Calculated properties

Task: estimate the HSE06 + spin-orbit coupling result for RbSb2 (No. 12).
Answer: thermopower S (undoped, best-conducting direction, 600 K) -621 uV/K, thermopower S (undoped, best-conducting direction, 900 K) -454 uV/K, intrinsic thermopower along the second most conductive direction at 600 K 129 uV/K, intrinsic thermopower along the second most conductive direction at 900 K 129 uV/K, undoped Seebeck coefficient along the third-best conducting direction at 600 K 41 uV/K and undoped Seebeck coefficient along the third-best conducting direction at 900 K 26 uV/K

Task: estimate the r2SCAN result for Al2Au2AgMgY3 (No. 38).
Answer: atomic volume 21.6 Å3/atom

Q: What does HSE06 give for SnPb3S2Se2 (No. 65) (under 2 GPa pressure)?
A: The atomic volume is 26.6 Å3/atom.

Q: What does r²SCAN+rVV10 give for Bi2CsS4 (No. 2)?
A: The zz component of the Cs electric-field-gradient tensor in its principal axis system is 7.75 ×10²¹ V/m², the (V_xx − V_yy)/V_zz at the Cs site is 0.24, the Cs NQCC (absolute value) is 0.643 MHz and the max. NQR freq. (Cs) is 0.137 MHz.

Measurements on Sb2Te3 (tetradymite, R-3m) find a band gap of 0.3 eV (298 K).
Task: estimate the r²SCAN+rVV10 result for Sb2Te3 (No. 62).
Answer: calculated bandgap energy 0.58 eV

Task: estimate the PBEsol result for Al2NiRh (No. 225) (remark: without LO-TO splitting).
Answer: top zone-centre optical mode 336 cm^-1

Task: estimate the PBEsol result for B5P2AsSb2 (No. 160).
Answer: elastic constant C33 324.2 GPa, elastic constant C44 101.2 GPa, Poisson's ratio (Voigt–Reuss–Hill average) 0.166, Vickers hardness predicted by an empirical model 17.01 GPa, v_L (polycrystal) 7.491 km s⁻¹ and transverse elastic wave velocity in the polycrystal 4.742 km s⁻¹

Q: What does r2SCAN give for Zr5Ge4 (No. 92)?
A: The rms vibrational amplitude of zirconium along a single axis at T = 298 K is 0.067 angstrom and the rms vibrational amplitude of germanium along a single axis at T = 298 K is 0.071 angstrom.

Task: estimate the r2SCAN result for PtTiZr2N (No. 123).
Answer: unscreened free-electron (Drude) plasma energy 3.86 eV, smallest principal Drude plasma energy ħω_p 3.78 eV, first (lowest) plasmon energy 13.08 eV, solar energy absorption of an opaque layer 46 %, VLT (10 nm film) 27 % and hyperbolic window width 0.00 eV

Task: estimate the r2SCAN result for Ba2PdCu3Sb4 (P-4m2).
Answer: density ρ 7.36 g/cc

Q: What does r2SCAN give for MoYN3 (No. 11) (for T = 300 K)?
A: The cubic force at classical thermal amplitudes (% of harmonic) is 13, the four-phonon share of heat-carrying phonon scattering in per cent is 3 and the off-diagonal contribution to lattice thermal conductivity in percent is 1.

Q: What does r2SCAN give for Au3Pd3Mg2 (No. 47) (remark: metallic, and in good metals electrons carry most of the heat)?
A: The K/μ is 2.54, the longitudinal wave speed c_L is 4.15 km s⁻¹, the speed of sound (transverse waves) is 2.11 km s⁻¹, the average acoustic velocity is 2.36 km s⁻¹, the characteristic Debye temperature Θ is 279 K and the minimum lattice thermal conductivity κ_min is 0.73 W/(m·K).